TiCuAgZn in F-43m | r²SCAN | interband ε_2 at 3 eV 9.4 | interband ε_2 at 5 eV 7.4
FeCoIrZn in F-43m | r²SCAN | interband ε_2 at 3 eV 18 | interband ε_2 at 5 eV 7.9
Sc₂PtAg in P4/mmm | r²SCAN | interband ε_2 at 0.5 eV 45 | interband ε_2 at 0.75 eV 26 | interband ε_2 at 1 eV 13 | interband ε_2 at 1.25 eV 9.4 | interband ε_2 at 1.5 eV 9.3 | interband ε_2 at 2 eV 6.2
Ti₄Ir₅In in P4/mmm | r²SCAN | interband ε_2 at 0.5 eV 53 | interband ε_2 at 0.75 eV 38 | interband ε_2 at 1 eV 27 | interband ε_2 at 1.25 eV 17 | interband ε_2 at 1.5 eV 14 | interband ε_2 at 2 eV 18
CaScAg₆ in C2/m | r²SCAN | interband ε_2 at 0.5 eV 97 | interband ε_2 at 0.75 eV 54 | interband ε_2 at 1 eV 28 | interband ε_2 at 1.25 eV 18 | interband ε_2 at 1.5 eV 13 | interband ε_2 at 2 eV 11
LaPdCu in P-6m2 | r²SCAN | interband ε_2 at 3 eV 13 | interband ε_2 at 5 eV 6.9
Ca₂PdCu₃Ga₄ in P-4m2 | r²SCAN | interband ε_2 at 0.5 eV 84 | interband ε_2 at 0.75 eV 59 | interband ε_2 at 1 eV 35 | interband ε_2 at 1.25 eV 24 | interband ε_2 at 1.5 eV 20 | interband ε_2 at 2 eV 13
Fe₅B₂P in I4/mcm | r²SCAN | interband ε_2 at 3 eV 12 | interband ε_2 at 5 eV 8.8
LaRh2Ga9 in P6/mmm | r²SCAN | interband ε_2 at 3 eV 17 | interband ε_2 at 5 eV 8.7
TiCoPdAl in F-43m | r²SCAN | interband ε_2 at 3 eV 18 | interband ε_2 at 5 eV 9.6
LuCu5 in F-43m | r²SCAN | interband ε_2 at 0.5 eV 167 | interband ε_2 at 0.75 eV 62 | interband ε_2 at 1 eV 21 | interband ε_2 at 1.25 eV 11 | interband ε_2 at 1.5 eV 12 | interband ε_2 at 2 eV 22
Ir₂Ga₂Si in P-3m1 | r²SCAN | interband ε_2 at 0.5 eV 31 | interband ε_2 at 0.75 eV 21 | interband ε_2 at 1 eV 10 | interband ε_2 at 1.25 eV 14 | interband ε_2 at 1.5 eV 9.0 | interband ε_2 at 2 eV 7.6